According to DD-RSH-CAM, a chlorine substitutional on oxygen in Pb(OH)I (Pnma) has a (1+/1-) thermodynamic transition level above the valence band edge of 2.45 eV and a (1+/1-) thermodynamic transition level below the conduction band edge of 1.78 eV. According to HSE06+D3, GeSe2 (Ibam) has a net magnetization of 0.00 Bohr magnetons per atom. According to MACE-MPA-0 (machine-learned potential), LaPdCu4 (Cmmm) has a wavenumber of the lowest-lying optical phonon at the Brillouin zone centre (negative if imaginary) of 45.35 cm⁻¹. According to GGA-PBEsol, Sn6SiC (P3m1) has an elastic stiffness constant C33 of 112.2 GPa, an elastic stiffness constant C44 of 21.65 GPa, a Poisson's ratio (Hill) of 0.320, an empirical-model Hv of 3.185 GPa, a longitudinal wave speed cL in a polycrystal of 3.769 km/s and an isotropic aggregate VS of 1.939 km/s.